Ca4Al3Sn in Pmm2 / r2SCAN / states at Fermi level with spin-orbit coupling: 0.52 per eV per atom
Sr$_{2}$Pd$_{2}$In in C2/c, neutral Sr vacancy (V$_\text{Sr}$), strontium chemical potential at its upper limit / r2SCAN / formation energy: 2.32 eV
AgCrF4 in P21/c, (001) surface, ending in F over F and AgCr, from the bulk band edges / HSE06 / surface ionization energy: 7.38 eV
AlPO$_{4}$ in P2$_{1}$ / r2SCAN / elastic constant (C11): 50.4 GPa / elastic constant (C12): -18.9 GPa / elastic constant (C13): -1.5 GPa / elastic constant (C22): 54.9 GPa / elastic constant (C23): 21.0 GPa / elastic constant (C33): 60.0 GPa
HfSi$_{2}$ in P6$_{2}$22 / r2SCAN / lowest optical phonon at the zone centre (negative if imaginary): 103.6 cm⁻¹
stannite Ag$_{2}$CoSnS$_{4}$ / HSE06 / largest spin moment on one atom: 2.534 μB
MgZr2Ti in P4/mmm / r2SCAN / permittivity at 633 nm (ε1): -5.4 / permittivity at 633 nm (ε2): 27
a-Si-Mg-O (cation ratio Si:Mg = 85:15) / r2SCAN (remark: a learned potential made the glass) / formation energy: -2.900 eV/atom
V$_{6}$MoFe in P4/mmm / r2SCAN / density: 7.18 g/cm³
NaBa4B3N6 in Im-3m, at 300 K / r2SCAN / cubic forces at classical thermal displacements percent of harmonic: 18 / four phonon percent of heat carrying phonons scattering: 15
Cu2ZrTe2Se in C2/m, (100) surface, ending in Cu over TeSe, from the bulk band edges / HSE06 / surface ionization energy: 4.83 eV
Zr$_{3}$CoNiRhAl$_{3}$ in P$\bar{6}$ / r2SCAN / resistivity times mean free path along worst axis: 47.5 ×10⁻¹⁶ Ω m² / spin polarisation of current: 4 %
K$_{2}$NaAlO$_{3}$ in Cmme / r2SCAN / formation energy: -2.22 eV per atom
YRh$_{2}$B$_{2}$C in I4/mmm / r2SCAN / mean Bader basin volume (Y): 14.0 Å³ / mean Bader basin volume (Rh): 16.5 Å³ / mean Bader basin volume (B): 5.5 Å³ / mean Bader basin volume (C): 15.5 Å³
Nb$_{3}$InBi$_{5}$ in P6/mmm / r2SCAN+rVV10 / permittivity at 633 nm (ε1): 5.3 / permittivity at 633 nm (ε2): 18
chalcopyrite CdGeP$_{2}$ in I$\bar{4}$2d / r2SCAN / density: 4.57 g/cm³ / energy above competing phases: -18 meV/atom / cohesive energy: 3.10 eV/atom; vs experimental value: density = 4.48 g/cm³ (chalcopyrite)
Cs$_{2}$MnRhH$_{6}$ in P$\bar{3}$m1 / r2SCAN / quadrupole coupling size (Mn): 82.8 MHz / highest NQR line (Mn): 24.8 MHz / field gradient Vzz (Rh): 0.39 ×10²¹ V/m² / field gradient's asymmetry (Rh): 0.47 / field gradient Vzz (H): 0.62 ×10²¹ V/m² / field gradient's asymmetry (H): 0.62
cubic Laves phase LaAl2 in Fd-3m / r2SCAN / bulk modulus: 70 GPa; vs experimental value: bulk modulus = 69 GPa
BaFeCoAs2 in I-4m2 / r2SCAN / Neel temperature: 564 K / mean field temperature: 942 K / Curie Weiss temperature: -518 K / magnon bandwidth: 231 meV / fastest magnon speed: 85 km/s / slowest magnon speed: 36 km/s
Pd$_{6}$Ag$_{5}$As in Immm / r2SCAN / states at the Fermi level: 0.27 per eV per atom
4H-SiC in P6$_{3}$mc, defect pair of an interstitial O atom and the Si vacancy (O$_\text{i}$–V$_\text{Si}$) / HSE06 (remark: v_Si–O_i can rearrange into a lower defect; shallow levels aren't counted) / highest stable charge: 1 e
AgScCr$_{2}$O$_{8}$ in I$\bar{4}$m2 / r2SCAN / energy above hull: 35 meV/atom / cohesive energy: 5.05 eV/atom / density: 4.32 g/cm³
ZrSb in P6$_{3}$/mmc / r2SCAN+rVV10 / field gradient Vzz (Zr): -3.46 ×10²¹ V/m² / field gradient's asymmetry (Zr): 0.00 / quadrupole coupling size (Zr): 14.7 MHz / highest NQR line (Zr): 4.41 MHz
Y2Rh3Si5 in C2/c / PBEsol+DMFT at 600 K with a fixed double counting, paramagnetic / paramagnet's gap by DMFT: 0.0 eV / mass enhancement by DMFT: 1.06 / electronic heat capacity coefficient γ by DMFT, per formula unit: 9.3 mJ/(mol K²) / largest instantaneous local moment along one axis by DMFT: 1.18 μB / paramagnet's largest lasting local moment along one axis by DMFT: 0.10 μB; vs experimental value: Y2Rh3Si5 (Ibam): band gap = 0 eV (a metal, no gap)